Simulation summary

At the r2SCAN level, the (120) surface of KLi3PbO4 [P-1] (ending in Li over Li, Li and 3 O) shows a surface energy γ of 0.6 J/m^2.

At the r2SCAN level, the (1 1 1) facet of KNa₂Sb [Fm3̄m] (remark: may be polar) shows a surface energy γ of 0.4 J/m^2.

According to r2SCAN, the (102) surface of Al4SiC4 [Pnma] has a surface energy γ of 2.0 J/m^2.

At the r2SCAN level, the (1 1 0) facet of Sr₁₂Ga₁₄O₃₃ [I4̄] (remark: perhaps lowered by a distortion) shows a surface energy γ of 0.9 J/m^2.

According to r2SCAN, the (1 1 0) facet of CoZn [C222₁] has a surface energy γ of 1.7 J/m^2.

According to r²SCAN+rVV10, the (101̄2) facet of CaAl2Si2-type BaCd₂As₂ [P3̄m1] (outermost layer a half layer of Ba, subsurface Cd) has a surface energy γ of 0.7 J/m^2.

According to r2SCAN, the (0001) surface of Sc3B4O [R-3m] has a surface energy γ of 2.0 J/m^2.

According to r²SCAN+rVV10, the (0 0 1) facet of La₃NTe₃ [Pnma] has a surface energy γ of 0.5 J/m^2.

According to r2SCAN, the (0 1 0) facet of CsNS₂O₄F₂ [P2₁/c] (outermost layer O, subsurface O and SO₂) has a surface energy γ of 0.1 J/m^2.

According to r²SCAN+rVV10, the (21̄1̄6) facet of KNaSn₂Cl₆ [R3] has a surface energy γ of 0.2 J/m^2.

According to r2SCAN, the (210) surface of DyPtAu [Pnma] has a surface energy γ of 1.1 J/m^2.

At the r²SCAN+U level, the (101̄4) facet of pyrophanite (MnTiO₃) shows a surface energy γ of 1.0 J/m^2.

According to r2SCAN, the (213̄1) facet of NaAg₃Ga₂ [P6/mmm] has a surface energy γ of 0.8 J/m^2.

According to MS1, the (101̄0) facet of Na₃Sr₃Sb₂Bi [P6̄2m] (slab thickness = 14.2 Å) (remark: doubtful: it includes the strain energy of another functional's geometry) has a surface energy γ of 0.6 J/m^2.

At the r²SCAN+rVV10 level, the (1 2 1) facet of C₄H₁₄MnN₈O₆ [P1̄] (outermost layer H, subsurface H, O, H and CHNO₂) shows a surface energy γ of 0.2 J/m^2.

According to r2SCAN, the (0 0 1) facet of Mn₃P [I4̄] has a surface energy γ of 1.5 J/m^2.